At the DFT-PBEsol level, the (100) surface of Cd4SnSe5 (space group I4/mmm) (4.0 Å film) shows a surface energy γ of 0.34 J/m². At the DFT-r2SCAN level, the (31-1) V5Pt surface (space group C2/m, No. 12) shows a surface energy γ of 2.99 J/m². At the SG4 level, the (100) BaAg2InSn surface (space group Imm2, No. 44) (9.4 Å film) (remark: doubtful: it includes the strain energy of another functional's geometry) shows a surface energy γ of 0.66 J/m². According to DFT-r2SCAN, the (10-12) surface of BaSrZn2Sn2 (space group P-3m1) (ending in Sn over Zn) has a surface energy γ of 0.73 J/m². According to r2SCAN+rVV10, the (101) chalcopyrite AgAlTe2 surface has a surface energy γ of 0.45 J/m². According to r2SCAN+rVV10, the (100) KCl5 surface (space group P-1, No. 2) has a surface energy γ of 0.13 J/m². At the DFT-r2SCAN level, the (201) Zn2Sn2AsP3 surface (space group C2, No. 5) shows a surface energy γ of 0.84 J/m². At the r2SCAN+U level, the (201) GaCrO3 surface (space group C2/c, No. 15) shows a surface energy γ of 1.51 J/m². At the DFT-r2SCAN level, the (0001) La4Ti3O12 surface (space group R-3, No. 148) (outermost layer La, subsurface 3 O) shows a surface energy γ of 0.92 J/m². According to r2SCAN+U, the (114) surface of BaLaFeO4 (space group I4mm) has a surface energy γ of 1.05 J/m². According to DFT-PBEsol, the (100) BaZnAlSi2 surface (space group I-4m2, No. 119) (4.4 Å film) has a surface energy γ of 0.84 J/m². According to DFT-r2SCAN, the (311) surface of Tl2Ta4O11 (space group C2/c) has a surface energy γ of 0.85 J/m². At the DFT-r2SCAN level, the (0001) surface of MnCr2VTe6 (space group P-31c) shows a surface energy γ of 0.50 J/m². At the DFT-PBEsol level, the (100) surface of LaRhSn2 (space group Cmcm) (6.8 Å film) shows a surface energy γ of 1.16 J/m². At the DFT-r2SCAN level, the (110) Lu2Mo3O12 surface (space group C2/c, No. 15) shows a surface energy γ of 0.50 J/m². At the r2SCAN+rVV10 level, the (401) Ba2Al surface (space group C2/m, No. 12) shows a surface energy γ of 0.41 J/m².